Computed values

With vdW-DF3-opt2, we obtain for tetragonal sodium lead fluoride NaPb2F5 (No. 139) a unit-cell volume of 274.4 Å³, a number of formula units Z of 2 and a volume per atom of 17.15 Å³. Calculations on NbW5V2 (I4/mmm) with r2SCAN yield a unit cell volume of 246.8 Å³ and a number of formula units Z of 2. Calculations on monoclinic zirconium vanadium carbide Zr2V2C3 (No. 12) with PBEsol yield a cell volume of 170.1 Å³, a number of formula units Z of 2 and a volume per atom of 12.15 Å³. Calculations on hcp Al with EAM (force field) yield a volume of the unit cell of 34.11 Å³, a number of atoms in the cell of 2 and a volume per atom of 17.06 Å³. Calculations on orthorhombic tungsten cobalt boride WCoB (No. 62) with r2SCAN yield a unit-cell volume (Z = 4) of 120.8 Å³. With r2SCAN, we obtain for triclinic Ca5CdWO6F6 (No. 1) a unit-cell volume of 257.8 Å³ and a number of atoms in the cell of 19. With r2SCAN+rVV10, we obtain for hexagonal Laves phase NbFe2 a conventional cell volume (Z = 4) of 163.0 Å³ and a volume per atom of 13.58 Å³. Calculations on tetragonal rubidium thallium telluride RbTlTe2 (No. 140) with HSEsol yield a unit cell volume of 576.2 Å³ and a number of atoms in the cell of 16. Calculations on Y4CuTe3 (Cmmm) with r2SCAN+rVV10 yield a unit cell volume of 446.4 Å³ and a number of formula units Z of 2. With HSE06, we obtain for rhombohedral (H3O)2KV3(HF)6F18 (No. 148) a volume of the conventional unit cell (hexagonal axes, 126 atoms) of 1826 Å³. Calculations on orthorhombic barium molybdenum sulfide Ba5Mo3S11 (No. 39) with r2SCAN+rVV10 yield a cell volume (Z = 8) of 3943 Å³. With LDA, we obtain for trigonal Ca3Zn5S5Se3 (No. 156) a cell volume (16 atoms) of 373.9 Å³. With r2SCAN+U, we obtain for tetragonal barium iron oxide Ba3Fe2O6 (No. 139) a unit-cell volume (Z = 2) of 344.1 Å³. Calculations on hexagonal Pd-Pt-Au compound PdPtAu2 (No. 187) with PBE yield a unit cell volume (Z = 1) of 66.77 Å³. Calculations on Nb3MoIr6Co6 (Imm2) with PET-OMat-S (machine-learned potential) yield a cell volume (Z = 2) of 439.7 Å³ and a volume per atom of 13.74 Å³. With PET-OMAD-S (machine-learned potential), we obtain for rhombohedral scandium cadmium aluminum oxide ScCdAlO4 (No. 160) a unit cell volume (hexagonal axes) of 246.6 Å³, a number of atoms in the cell of 21 and a volume per atom of 11.74 Å³. With PBE, we obtain for Pb2SSe (R-3m) a unit cell volume (hexagonal axes, 12 atoms) of 341.0 Å³. With MACE-MPA-0 (machine-learned potential), we obtain for monoclinic Cd3AsCl2Br (No. 6) a volume of the unit cell (7 atoms) of 247.0 Å³. With r2SCAN, we obtain for Hf9Os4Si (P63/mmc) a conventional cell volume (28 atoms) of 537.0 Å³. With PBE, we obtain for orthorhombic sodium nickel oxide Na2NiO2 (No. 71) a unit cell volume of 126.5 Å³ and a number of formula units Z of 2. With r2SCAN, we obtain for monoclinic SnSiO4 (No. 3) a cell volume V of 312.1 Å³ and a number of formula units Z of 3. Calculations on trigonal Ge2Sn3S4Se6 (No. 156) with rev-vdW-DF2 (remark: doubtful: it relaxed to a cell whose proportions differ from the given one's by over 8%) yield a volume of the unit cell of 358.7 Å³ and a number of atoms in the cell of 15. With r2SCAN+rVV10, we obtain for NbKrF7 (P21/c) a volume of the unit cell (Z = 4) of 573.8 Å³. With HSEsol, we obtain for Cd2SiTe4 (P-42m) a volume of the unit cell of 229.2 Å³, a number of formula units Z of 1 and a volume per atom of 32.75 Å³. With SevenNet-l3i5 (machine-learned potential), we obtain for monoclinic ScSb2Se4Br (No. 12) a cell volume V of 454.2 Å³, a number of atoms in the cell of 16 and a volume per atom of 28.38 Å³. With r2SCAN, we obtain for AuCu (Pmmn) a unit cell volume (4 atoms) of 58.67 Å³ and a volume per atom of 14.67 Å³. Calculations on orthorhombic titanium tungsten molybdenum silicide TiW2MoSi8 (No. 65) with HSE06 yield a volume of the unit cell (Z = 2) of 322.5 Å³. Calculations on monoclinic Ag5Se2Cl (No. 12) with HSE06 yield a unit-cell volume (Z = 2) of 363.1 Å³ and a volume per atom of 22.70 Å³. Calculations on TiNbRuAl5 (P4/mmm) with SOGGA yield a unit-cell volume (Z = 1) of 120.6 Å³ and a volume per atom of 15.08 Å³. With PBEsol, we obtain for Ti3C2Ge (P63/mmc) a cell volume V of 144.3 Å³ and a number of atoms in the cell of 12. With r2SCAN, we obtain for orthorhombic hafnium iron carbide HfFeC2 (No. 38) a conventional cell volume (Z = 2) of 83.60 Å³. With MACE-MPA-0 (machine-learned potential), we obtain for triclinic Cs2Sb2STe3 (No. 1) a unit cell volume of 373.2 Å³, a number of atoms in the cell of 8 and a volume per atom of 46.65 Å³.